[r²SCAN] tetragonal AlZr2O4(AsO4) in #82: unit cell volume (Z = 2) = 248.4 Å³
[r²SCAN] MnCo3 in P63/mmc: unit cell volume (Z = 2) = 92.71 Å³, volume per atom = 11.59 Å³
[PBEsol] rhombohedral IrAsF6 in #148: unit cell volume (hexagonal axes, Z = 3) = 321.9 Å³, volume per atom = 13.41 Å³
[r²SCAN] CaBe2Ge2-type SrPd2Sb2: unit cell volume = 234.6 Å³, number of atoms in the cell = 10, volume per atom = 23.46 Å³
[PBE] bixbyite In2O3 in Ia-3: unit cell volume = 1091 Å³, number of formula units Z = 16, volume per atom = 13.64 Å³
[rev-vdW-DF2] trigonal Lu2Ge2O5 in #164: unit cell volume (9 atoms) = 126.6 Å³
[r²SCAN] Hf2TiSb in I4/mcm: unit cell volume (32 atoms) = 658.6 Å³
[r²SCAN] rhombohedral PtZnF6 in #148: unit cell volume (hexagonal axes, Z = 3) = 295.0 Å³
[r²SCAN] WBC in Pnma: unit cell volume (Z = 4) = 107.4 Å³
[vdW-DF3-opt1] orthorhombic TiSe3 in #63: unit cell volume = 338.1 Å³, number of formula units Z = 4
[PBE] tetragonal AlZrCN in #123: unit cell volume (Z = 1) = 45.23 Å³, volume per atom = 11.31 Å³
[HSE06] cubic Rb2AgBiI6 in #225: unit cell volume (Z = 4) = 1780 Å³
[PBEsol] orthorhombic WMo in #40: unit cell volume (16 atoms) = 252.7 Å³, volume per atom = 15.79 Å³
[r2SCAN+rVV10] trigonal AgIr2Te4 in #164: unit cell volume (7 atoms) = 163.5 Å³, volume per atom = 23.36 Å³
[r2SCAN+rVV10] hexagonal LaGd3 in #194: unit cell volume = 276.8 Å³, number of formula units Z = 2
[r2SCAN+rVV10] monoclinic Ca4Se3Cl2 in #12: unit cell volume (18 atoms) = 497.2 Å³
[r²SCAN] hexagonal Ni2Rh2As5 in #187: unit cell volume (Z = 1) = 146.8 Å³
[HSE06] orthorhombic Pb3SnS2Se2 in #65: unit cell volume = 440.2 Å³, number of formula units Z = 2
[PBE+U] orthorhombic AgVO2(IO3)2 in #56: unit cell volume (Z = 16) = 2909 Å³
[HSE06] orthorhombic BaMg2O3 in #71: unit cell volume = 158.0 Å³, number of formula units Z = 2
[r²SCAN] monoclinic Ba3Pd4Sn2 in #12: unit cell volume = 520.2 Å³, number of formula units Z = 2
[WC] Cu2Si in Fm-3m: unit cell volume = 164.1 Å³, number of atoms in the cell = 12, volume per atom = 13.67 Å³
[r²SCAN] CaCo2GeC in Cmcm: unit cell volume (Z = 4) = 271.0 Å³
[MACE-MPA-0 (machine-learned potential)] orthorhombic Na2PbBr4 in #65: unit cell volume (14 atoms) = 472.3 Å³
[PBEsol] tetragonal CsBaCl3 in #127: unit cell volume = 385.8 Å³, number of atoms in the cell = 10
[HISS] CdHgTe2 in R3m: unit cell volume (hexagonal axes) = 832.0 Å³, number of formula units Z = 6
[MACE-MPA-0 (machine-learned potential)] trigonal Ta3NbW2C3 in #156: unit cell volume (9 atoms) = 120.5 Å³, volume per atom = 13.39 Å³
[PET-OMat-S (machine-learned potential)] orthorhombic Sc2Co2Al in #71: unit cell volume = 159.6 Å³, number of formula units Z = 2
[r²SCAN] orthorhombic CaPdPb4 in #63: unit cell volume = 667.7 Å³, number of formula units Z = 4
[PBE+D3(BJ)] defect chalcopyrite HgGa2S4 in I-4: unit cell volume (Z = 2) = 316.7 Å³
[PBEsol] MnAu5Ni6 in Pmm2: unit cell volume = 162.3 Å³, number of formula units Z = 1, volume per atom = 13.52 Å³
[r²SCAN] orthorhombic KAgY2F8 in #47: unit cell volume (Z = 1) = 175.8 Å³, volume per atom = 14.65 Å³